r2SCAN gives AmBiO3 in #12 an effective electron mass in the b direction of 3.2 m_0, a conduction-band effective mass at 3° from the c axis of 4.4 m_0 and a CB effective mass me* at 3° from the a* direction of 25 m_0. r2SCAN gives the (0 0 1) face of Ru2Y5 in #15 (terminated by Ru over Y) a γ_surf of 1.3 J/m2. r2SCAN+rVV10 and r2SCAN gives InLa3S6 in #36 a max. thickness-shear k² of 0.3 %, a maximum e31,f of 0.10 C/m² and an energy harvesting figure of merit in the optimum orientation of 0.09 GPa. r2SCAN predicts that Ca3CrS5 in P63/mcm has a volume per atom of 20 Å³/atom. r2SCAN+U gives CoZnSrF6 in #163 (T/K = 300) a frequency ω at which the normalized cumulative κL reaches 50% of 51 cm⁻¹ and a frequency ω at which the normalized cumulative κL reaches 90% of 132 cm⁻¹. HSE06 gives the O-vacancy pair (O_{i}–V_{Si}) in zinc-blende Si0.5Ge0.5 (alloy with ordered site occupancy) (remark: v_Si–O_i(0) can rearrange into a lower defect; shallow levels aren't counted) a highest thermodynamically stable charge state of 0 e. PBEsol predicts that Hg2SeTe in R3m (+3% biaxial strain in the (11-20) plane) (remark: without LO-TO splitting) has a highest optical phonon frequency at Γ of 157 cm⁻¹. r2SCAN+rVV10 gives NpTl3Sb3S8 in #166 an electron density-of-states effective mass of 0.20 m_0, an electron effective density of states (Nc) at 300 K of 2.2e+18 per cm³, an energy distance to the next-lowest conduction band with the same spin orientation of 0.41 eV, an effective mass of a hole (m*h) of 0.42 m_0, an effective hole mass for density of states calculations of 0.53 m_0 and a Nv at 300 K of 9.6e+18 per cm³. r2SCAN predicts that NiFe2Ta in #123 has a N_5d(EF) of Ta in states/(eV·Ta atom) of 0.27, a N_3d(EF) of Fe in states/(eV·Fe atom) of 0.60 and a N_3d(EF) of Ni in states/(eV·Ni atom) of 0.31. r2SCAN+SOC predicts that 2-MnP4 in P-1 (remark: The undoped crystal's own electrons and holes change the coefficient by 10 μV/K or more up to 10¹⁸ per cm³ at 600 K and up to 10²⁰ at 900 K, and the second set's often at heavier doping and lower temperature too. Those values, of which some even have their sign reversed, hang on the gap, and on giving electrons and holes the same relaxation time. r2SCAN usually makes a gap too narrow. HSE06 gives these bands a gap of 1.52 eV) has an undoped Seebeck coefficient along the best-conducting direction at 300 K of -149 μV/K, an undoped Seebeck coefficient along the best-conducting direction at 600 K of -173 μV/K, an undoped Seebeck coefficient along the best-conducting direction at 900 K of -160 μV/K, an intrinsic Seebeck coefficient along the second most conductive axis at 300 K of -412 μV/K, an intrinsic Seebeck coefficient along the second most conductive axis at 600 K of -269 μV/K and an intrinsic Seebeck coefficient along the second most conductive axis at 900 K of -145 μV/K. PBEsol gives the (1 1 0) face of MgCaSrP2 in #36 (8.2 Å thick film) an E_vac − E_VBM of 3.1 eV. HSE06 predicts that La2BaO4 in #62 has an optical dielectric constant of 3.97, a refractive index of 1.99, a birefringence Δn of 0.038, a sub-gap reflectivity R of 0.110 and an electronic polarizability of 14.9 Å³ per formula unit. r2SCAN+rVV10 gives InHg2AgS4 in #8 a stiffness coefficient c46 of -0.9 GPa. r2SCAN+rVV10 predicts that C4H4CuN4O6 in #53 has an electric field gradient (EFG) Vzz at copper nuclei of -7.46 ×10²¹ V/m², a η of the EFG at Cu of 0.79, a magnitude of the Cu quadrupole coupling constant of 39.7 MHz, a highest nuclear quadrupole resonance frequency of copper of 21.8 MHz, an electric field gradient (EFG) Vzz at carbon nuclei of 3.21 ×10²¹ V/m² and a η of the EFG at C of 0.93. BLYP+U predicts that PuCl3 in P63/m (+1.5% biaxial strain in the (0001) plane) has a magnetization M of 1.2 μ_B/atom. r2SCAN shifted to the HSE06 gap+SOC predicts that Tl6PbCl8 in R-3 has a direct absorption onset at α = 1 μm⁻¹ of 3.64 eV, a calculated absorption onset relative to the band gap of 0.04 eV, a direct absorption onset at α = 10 μm⁻¹ of 3.70 eV, an α_dir(589 nm) of 0.00 per μm and an ideal solar cell efficiency η (thickness L = 0.5 μm, direct absorption) of 0.7 %.